Calculated properties

When MoGeSi (I4mm) is calculated with PET-OMAD-S (machine-learned potential), the volume of the conventional unit cell is 84.20 Å³, the number of formula units Z is 2 and the volume per atom is 14.03 Å³.
We ran PBE+D3(BJ) on ZrHfSe2Te2 (Pm, no. 6) and found that its cell volume V is 159.0 Å³ and its number of formula units Z is 1.
When CaSr4Ba (Amm2, no. 38) is calculated with optB88-vdW, the unit cell volume (12 atoms) is 641.8 Å³ and the volume per atom is 53.49 Å³.
When Ti3ZrMgS8 (R-3m, no. 166) is calculated with r2SCAN, the unit cell volume (hexagonal axes) is 790.9 Å³ and the number of atoms in the cell is 39.
We ran r²SCAN+U on MoCoF5 (P-1, no. 2) and found that its cell volume (Z = 1) is 99.12 Å³.
When BeZn2SeTe2 (P3m1) is calculated with PET-OMAD-S (machine-learned potential), the cell volume V (Z = 1) is 144.7 Å³.
We ran PBEsol on Pb2SeTe (Pmmn, no. 59) and found that its cell volume V is 250.2 Å³ and its number of formula units Z is 2.
When SnTl2Cl2F4 (C2/m, no. 12) is calculated with r²SCAN+rVV10, the unit cell volume (18 atoms) is 365.9 Å³.
We ran MACE-MPA-0+D3(BJ) (machine-learned potential) on beta-hafnium chloronitride and found that its unit cell volume (hexagonal axes, Z = 6) is 304.3 Å³.
We ran PBEsol on AlInPSb (Pmm2, no. 25) and found that its conventional cell volume is 107.5 Å³, its number of formula units Z is 1 and its volume per atom is 26.86 Å³.
We ran vdW-DF-cx on Ag2Au3Sr (P6/mmm, no. 191) and found that its cell volume (Z = 1) is 127.5 Å³.
We ran r2SCAN on ZnCu2Ni (P4/mmm, no. 123) and found that its volume of the unit cell (4 atoms) is 46.03 Å³.
We ran GFN1-xTB (tight binding) on CuPt-ordered GaAlAs2 (R3m) and found that its unit cell volume (hexagonal axes) is 273.7 Å³ and its number of formula units Z is 3.
When PuKRb2Br6 (P2_1/c, no. 14) is calculated with r²SCAN+U, the cell volume V is 783.0 Å³ and the number of atoms in the cell is 20.
When NiCoFe2 (P4/mmm, no. 123) is calculated with EAM (force field) (remark: doubtful: it relaxed to a cell whose proportions differ from the given one's by over 8%), the unit cell volume (Z = 1) is 45.81 Å³.
When Cu2VO4(OH) (P212121) is calculated with r²SCAN+U, the cell volume V is 774.7 Å³, the number of formula units Z is 8 and the volume per atom is 10.76 Å³.